compound & space group & functional & remark & net magnetic moment [μB per formula unit] \\
\hline
Eu2SeS & P4/mmm & PBE & another spin order may be lower & 14.00 \\
monoclinic C$_8$H$_{12}$CuN$_4$O$_6$V$_2$ & P2$_1$/c & r2SCAN+rVV10 & - & 1.00 \\